First-principles data

r²SCAN+rVV10 run on Lu2SeS2 in Pbcn finished: volumetric mass density = 6.97 g/cm3, signed distance to the hull of all other phases (positive above) = 61 meV per atom, energy of cohesion = 5.80 eV per atom